DFT results

1. Ag4ZnAl2 (space group R-3m): r2SCAN meta-GGA CIE 1976 lightness 82, CIELAB red-green coordinate a* 7, CIE b* 3, chroma (C*_ab) 7